Computed values

[DFT-r2SCAN] PtMgYLi (F-43m): unit-cell volume = 307.0 Å³, number of atoms in the cell = 16